Calculated properties

YRbFr2Cl6 in No. 225 by r2SCAN+rVV10 => 4p-projected electron count per Rb site in the occupied bands 6.0, occupied Rb 4p band center relative to the valence band maximum -7.95 eV, 4d-projected electron count per Y site in the occupied bands 1.7, 3p-projected electron count per Cl site in the occupied bands 5.6, occupied Cl 3p band center relative to the valence band maximum -0.80 eV
PdRe3 in No. 194 by DFT (r2SCAN) => 5d-projected electron count per Re site in the occupied bands 5.9, occupied Re 5d band center relative to the Fermi level -3.43 eV, 4d-projected electron count per Pd site in the occupied bands 9.0, occupied Pd 4d band center relative to the Fermi level -4.44 eV
Sr2PbV2O8 in R3m by DFT (r2SCAN) => 6s-projected electron count per Pb site in the occupied bands 1.9, occupied Pb 6s band center relative to the valence band maximum -5.09 eV, 6p-projected electron count per Pb site in the occupied bands 0.8, occupied Pb 6p band center relative to the valence band maximum -3.00 eV, 3d-projected electron count per V site in the occupied bands 3.0, occupied V 3d band center relative to the valence band maximum -2.82 eV
Zn9Cu2Sc3 in No. 71 by DFT (r2SCAN) => 3d-projected electron count per Sc site in the occupied bands 2.2, occupied Sc 3d band center relative to the Fermi level -1.67 eV, 3d-projected electron count per Cu site in the occupied bands 9.8, occupied Cu 3d band center relative to the Fermi level -3.32 eV, 3d-projected electron count per Zn site in the occupied bands 10, occupied Zn 3d band center relative to the Fermi level -7.45 eV
Zn16IrLa2 in No. 160 by DFT (r2SCAN) => 5d-projected electron count per La site in the occupied bands 3.2, occupied La 5d band center relative to the Fermi level -2.07 eV, 4f-projected electron count per La site in the occupied bands 0.2, occupied La 4f band center relative to the Fermi level -1.59 eV, 5d-projected electron count per Ir site in the occupied bands 8.5, occupied Ir 5d band center relative to the Fermi level -2.41 eV
VNb3C2As2 in No. 156 by DFT (r2SCAN) => 4s-projected electron count per As site in the occupied bands 1.5, occupied As 4s band center relative to the Fermi level -11.94 eV, 4p-projected electron count per As site in the occupied bands 3.6, occupied As 4p band center relative to the Fermi level -4.06 eV
RbPuO5As in No. 15 by r2SCAN+U => 4s-projected electron count per As site in the occupied bands 0.5, occupied As 4s band center relative to the valence band maximum -9.05 eV, 4p-projected electron count per As site in the occupied bands 1.2, occupied As 4p band center relative to the valence band maximum -5.53 eV, 2p-projected electron count per O site in the occupied bands 4.9, occupied O 2p band center relative to the valence band maximum -3.07 eV
EuCs3Sb2O6 in No. 164 by DFT (r2SCAN) => 5p-projected electron count per Cs site in the occupied bands 5.9, occupied Cs 5p band center relative to the valence band maximum -7.34 eV, 5d-projected electron count per Eu site in the occupied bands 1.3, occupied Eu 5d band center relative to the valence band maximum -2.83 eV, 4f-projected electron count per Eu site in the occupied bands 6.2, occupied Eu 4f band center relative to the valence band maximum -0.87 eV